First-principles data

Formula & Symmetry & Functional & Remark & Result \\
\hline
BInN$_2$ & P-6m2 & rev-vdW-DF2 & - & unit cell volume 57.86 Å³; number of atoms in the cell 4 \\
PtSr$_2$Zn & Amm2 & r²SCAN+SOC & - & cell volume (8 atoms) 228.3 Å³ \\
AuBGe$_{30}$IrNi$_{26}$Pt$_4$Sb & Pm & r2SCAN & - & unit cell volume 890.9 Å³; number of formula units Z 1 \\
I$_3$PbTl & Cmcm & PBEsol & - & cell volume V 793.2 Å³; number of formula units Z 4 \\
rock salt HgSe & Fm-3m & r2SCAN & - & conventional cell volume 190.1 Å³; number of atoms in the cell 8 \\
Hg$_3$SeTe$_2$ & I-4m2 & r2SCAN & - & cell volume 402.7 Å³; number of atoms in the cell 12 \\
MgO$_6$PdV$_2$ & P1 & r2SCAN & - & unit-cell volume (Z = 1) 107.3 Å³ \\
As$_3$KMn$_2$Zn$_2$ & P4mm & r2SCAN & - & unit cell volume (8 atoms) 175.4 Å³; volume per atom 21.93 Å³ \\
ClMnO$_3$Sr$_2$ & P4/nmm & PET-OMat-S (machine-learned potential) & - & unit-cell volume (Z = 2) 230.0 Å³ \\
Sb$_2$Zn$_3$ & P-3m1 & MACE-MPA-0 (machine-learned potential) & - & unit cell volume (5 atoms) 114.4 Å³ \\
GaGe$_{11}$Mn$_{12}$Sc$_2$ & P-6m2 & PBE & - & unit-cell volume (Z = 1) 368.9 Å³ \\
Cs$_3$PbSb$_3$ & Cm & MACE-MPA-0 (machine-learned potential) & - & unit cell volume 662.1 Å³; number of formula units Z 2 \\
MgZnSn2As4 & I-4 & r2SCAN & - & unit-cell volume 423.3 Å³; number of formula units Z 2 \\
Xe & Im-3m & PET-MAD-S 1.6+D3(BJ) (machine-learned potential) & - & unit cell volume 121.9 Å³; number of atoms in the cell 2; volume per atom 60.93 Å³ \\
MoS$_3$SeW & P-6m2 & r²SCAN+rVV10 & - & unit cell volume 224.4 Å³; number of formula units Z 2 \\
FeMnPt$_2$ & I-4m2 & PBEsol & not the ground state & conventional cell volume 111.1 Å³; number of atoms in the cell 8 \\
MgCuO3 & R-3 & SevenNet-0 (machine-learned potential) & - & unit-cell volume (hexagonal axes) 299.8 Å³; number of formula units Z 6 \\
AlO$_6$Y$_3$ & R3 & PBE & - & volume of the conventional unit cell (hexagonal axes, 30 atoms) 386.6 Å³; volume per atom 12.89 Å³ \\
Rb3Bi2NpSe6 & C2/m & r²SCAN+rVV10 & - & unit cell volume 762.5 Å³; number of atoms in the cell 24 \\
AsLi$_2$Rb$_3$Te$_2$Zn & Pmmn & HSE06+D3 & - & conventional cell volume (18 atoms) 495.4 Å³ \\
beta-BeO & - & MACE-MPA-0 (machine-learned potential) & - & unit cell volume 57.82 Å³; number of atoms in the cell 8 \\
C40 VSi2 & P6422 & PET-OMat (a learned potential that was trained on PBE), at its own relaxed structure and not DFT's & - & volume of the conventional unit cell (9 atoms) 115.3 Å³; volume per atom 12.81 Å³ \\
AsC$_7$Si$_4$V$_{20}$ & Cmm2 & r2SCAN & - & volume of the conventional unit cell 703.4 Å³; number of atoms in the cell 64; volume per atom 10.99 Å³ \\
Nb$_3$Te$_4$V$_2$ & P2/m & r2SCAN & - & unit cell volume (18 atoms) 562.1 Å³ \\
Na2Zn11S12 & P-3m1 & r²SCAN+rVV10 & - & unit cell volume 967.0 Å³; number of formula units Z 2 \\
Li5Co3H12 & Im-3m & PBE & - & volume of the conventional unit cell (Z = 2) 272.8 Å³ \\
CuGe$_{13}$PSi$_{17}$ & Pm & r2SCAN & - & volume of the unit cell (32 atoms) 668.8 Å³ \\
BiMg$_4$Sb$_3$Sr$_2$ & Amm2 & PET-OMAD-S (machine-learned potential) & - & volume of the conventional unit cell (20 atoms) 576.3 Å³ \\
AlN$_2$Sc & P-6m2 & r²SCAN+rVV10 & - & cell volume 46.57 Å³; number of formula units Z 1 \\
GeScInSe4 & I-4m2 & PBEsol & - & unit cell volume (Z = 2) 329.3 Å³; volume per atom 23.52 Å³ \\
AuBaPSr & F-43m & r²SCAN+rVV10 & - & conventional cell volume (16 atoms) 449.3 Å³ \\
I$_2$NbTaTe$_2$ & C2/m & r²SCAN+rVV10 & - & conventional cell volume 697.0 Å³; number of formula units Z 4 \\